Calculated properties

r2SCAN + spin-orbit coupling gives Ba2ZnBi2 in Ibam (remark: The undoped crystal's own electrons and holes change the coefficient by 10 μV/K or more up to 10²⁰ per cm³ at 300 K, up to 10²⁰ at 600 K and up to 10²⁰ at 900 K, and the second set's often at heavier doping and lower temperature too. Those values hang on the overlap, and on giving electrons and holes the same relaxation time. r2SCAN can close a real gap. HSE06 gives these bands no gap) an a-axis electrical conductivity per relaxation time σ/τ of the undoped material at 300 K of 5.6 ×10¹⁸ per Ω m s, an a-axis electrical conductivity per relaxation time σ/τ of the undoped material at 600 K of 8.2 ×10¹⁸ per Ω m s, an a-axis electrical conductivity per relaxation time σ/τ of the undoped material at 900 K of 12 ×10¹⁸ per Ω m s, a σ_b/τ (undoped, 300 K) of 8.2 ×10¹⁸ per Ω m s, a σ_b/τ (undoped, 600 K) of 11 ×10¹⁸ per Ω m s and a σ_b/τ (undoped, 900 K) of 14 ×10¹⁸ per Ω m s. r2SCAN + spin-orbit coupling gives Ag6GeO8S in I41/amd, tetragonal (remark: The undoped crystal's own electrons and holes change the coefficient by 10 μV/K or more up to 10²⁰ per cm³ at 300 K, up to 10²⁰ at 600 K and up to 10²¹ at 900 K, and the second set's often at heavier doping and lower temperature too. Those values, of which some even have their sign reversed, hang on the gap, and on giving electrons and holes the same relaxation time. r2SCAN can close a real gap. HSE06 gives these bands a gap of 0.78 eV) an a-axis electrical conductivity per relaxation time σ/τ of the undoped material at 300 K of 1.2 ×10¹⁸ per Ω m s, an a-axis electrical conductivity per relaxation time σ/τ of the undoped material at 600 K of 3.1 ×10¹⁸ per Ω m s, an a-axis electrical conductivity per relaxation time σ/τ of the undoped material at 900 K of 5.3 ×10¹⁸ per Ω m s, an intrinsic electrical conductivity in the c direction divided by the relaxation time at 600 K of 3.5 ×10¹⁸ per Ω m s and an intrinsic electrical conductivity in the c direction divided by the relaxation time at 900 K of 6.3 ×10¹⁸ per Ω m s. r2SCAN + spin-orbit coupling predicts that AsSbSe2Te in R3m, rhombohedral (remark: The undoped crystal's own electrons and holes change the coefficient by 10 μV/K or more up to 10¹⁹ per cm³ at 600 K and up to 10²⁰ at 900 K, and the second set's often at heavier doping and lower temperature too. Those values hang on the gap, and on giving electrons and holes the same relaxation time. r2SCAN usually makes a gap too narrow. HSE06 gives these bands a gap of 0.32 eV) has an a-axis electrical conductivity per relaxation time σ/τ of the undoped material at 300 K of 0.028 ×10¹⁸ per Ω m s, an a-axis electrical conductivity per relaxation time σ/τ of the undoped material at 600 K of 0.53 ×10¹⁸ per Ω m s, an a-axis electrical conductivity per relaxation time σ/τ of the undoped material at 900 K of 2.2 ×10¹⁸ per Ω m s, an intrinsic electrical conductivity in the c direction divided by the relaxation time at 300 K of 0.016 ×10¹⁸ per Ω m s, an intrinsic electrical conductivity in the c direction divided by the relaxation time at 600 K of 0.24 ×10¹⁸ per Ω m s and an intrinsic electrical conductivity in the c direction divided by the relaxation time at 900 K of 0.95 ×10¹⁸ per Ω m s. r2SCAN + spin-orbit coupling predicts that Zn4Se3S in R3m has an intrinsic σ/τ at 900 K of 5.5e-05 ×10¹⁸ per Ω m s. r2SCAN + spin-orbit coupling predicts that Ba3OSn in Imma, orthorhombic (remark: The undoped crystal's own electrons and holes change the coefficient by 10 μV/K or more up to 10¹⁹ per cm³ at 300 K, up to 10²⁰ at 600 K and up to 10²⁰ at 900 K, and the second set's often at heavier doping and lower temperature too. Those values hang on the gap, and on giving electrons and holes the same relaxation time. r2SCAN can close a real gap) has an a-axis electrical conductivity per relaxation time σ/τ of the undoped material at 300 K of 1.7 ×10¹⁸ per Ω m s, an a-axis electrical conductivity per relaxation time σ/τ of the undoped material at 600 K of 4.5 ×10¹⁸ per Ω m s, an a-axis electrical conductivity per relaxation time σ/τ of the undoped material at 900 K of 7.7 ×10¹⁸ per Ω m s, a σ_b/τ (undoped, 300 K) of 1.7 ×10¹⁸ per Ω m s, a σ_b/τ (undoped, 600 K) of 4.4 ×10¹⁸ per Ω m s and a σ_b/τ (undoped, 900 K) of 7.5 ×10¹⁸ per Ω m s. r2SCAN + spin-orbit coupling predicts that ThCuPO in P4/nmm (remark: The undoped crystal's own electrons and holes change the coefficient by 10 μV/K or more up to 10²⁰ per cm³ at 300 K, up to 10²⁰ at 600 K and up to 10²⁰ at 900 K, and the second set's often at heavier doping and lower temperature too. Those values, of which some even have their sign reversed, hang on the overlap, and on giving electrons and holes the same relaxation time. r2SCAN can close a real gap) has an a-axis electrical conductivity per relaxation time σ/τ of the undoped material at 300 K of 11 ×10¹⁸ per Ω m s, an a-axis electrical conductivity per relaxation time σ/τ of the undoped material at 600 K of 15 ×10¹⁸ per Ω m s, an a-axis electrical conductivity per relaxation time σ/τ of the undoped material at 900 K of 20 ×10¹⁸ per Ω m s, an intrinsic electrical conductivity in the c direction divided by the relaxation time at 300 K of 1.9 ×10¹⁸ per Ω m s, an intrinsic electrical conductivity in the c direction divided by the relaxation time at 600 K of 2.5 ×10¹⁸ per Ω m s and an intrinsic electrical conductivity in the c direction divided by the relaxation time at 900 K of 3.0 ×10¹⁸ per Ω m s. r2SCAN + spin-orbit coupling predicts that As2BaIn2 in P2/m, monoclinic (remark: The undoped crystal's own electrons and holes change the coefficient by 10 μV/K or more up to 10¹⁸ per cm³ at 600 K and up to 10¹⁹ at 900 K, and the second set's often at heavier doping and lower temperature too. Those values hang on the gap, and on giving electrons and holes the same relaxation time. r2SCAN usually makes a gap too narrow. HSE06 gives these bands a gap of 0.67 eV) has an electrical conductivity divided by relaxation time (undoped, third-best conducting axis, 300 K) of 3.1e-05 ×10¹⁸ per Ω m s, an electrical conductivity divided by relaxation time (undoped, third-best conducting axis, 600 K) of 0.0092 ×10¹⁸ per Ω m s and an electrical conductivity divided by relaxation time (undoped, third-best conducting axis, 900 K) of 0.077 ×10¹⁸ per Ω m s. r2SCAN + spin-orbit coupling gives AgBi2ClS3 in P21/m, monoclinic (remark: The undoped crystal's own electrons and holes change the coefficient by 10 μV/K or more up to 10¹⁸ per cm³ at 600 K and up to 10¹⁹ at 900 K, and the second set's often at heavier doping and lower temperature too. Those values hang on the gap, and on giving electrons and holes the same relaxation time. r2SCAN usually makes a gap too narrow. HSE06 gives these bands a gap of 1.16 eV) an intrinsic σ/τ at 600 K of 0.0061 ×10¹⁸ per Ω m s and an intrinsic σ/τ at 900 K of 0.13 ×10¹⁸ per Ω m s. r2SCAN + spin-orbit coupling gives Ag2HgS3SeSn in Cm, monoclinic (remark: The undoped crystal's own electrons and holes change the coefficient by 10 μV/K or more up to 10¹⁸ per cm³ at 300 K, up to 10¹⁹ at 600 K and up to 10²⁰ at 900 K, and the second set's often at heavier doping and lower temperature too. Those values, of which some even have their sign reversed, hang on the gap, and on giving electrons and holes the same relaxation time. r2SCAN usually makes a gap too narrow. HSE06 gives these bands a gap of 0.83 eV) an electrical conductivity divided by relaxation time (undoped, third-best conducting axis, 300 K) of 0.017 ×10¹⁸ per Ω m s, an electrical conductivity divided by relaxation time (undoped, third-best conducting axis, 600 K) of 0.39 ×10¹⁸ per Ω m s and an electrical conductivity divided by relaxation time (undoped, third-best conducting axis, 900 K) of 1.4 ×10¹⁸ per Ω m s. HSE06 + spin-orbit coupling predicts that Mg2Sb2Sr in P-3m1, trigonal has an a-axis electrical conductivity per relaxation time σ/τ of the undoped material at 600 K of 4.6e-05 ×10¹⁸ per Ω m s, an a-axis electrical conductivity per relaxation time σ/τ of the undoped material at 900 K of 0.0051 ×10¹⁸ per Ω m s, an intrinsic electrical conductivity in the c direction divided by the relaxation time at 600 K of 2.2e-05 ×10¹⁸ per Ω m s and an intrinsic electrical conductivity in the c direction divided by the relaxation time at 900 K of 0.0024 ×10¹⁸ per Ω m s. r2SCAN + spin-orbit coupling gives SbAsS3 in Pnma an intrinsic σ/τ at 900 K of 0.0014 ×10¹⁸ per Ω m s. r2SCAN + spin-orbit coupling predicts that YWN3 in R3c has an a-axis electrical conductivity per relaxation time σ/τ of the undoped material at 900 K of 0.00064 ×10¹⁸ per Ω m s and an intrinsic electrical conductivity in the c direction divided by the relaxation time at 900 K of 0.00065 ×10¹⁸ per Ω m s.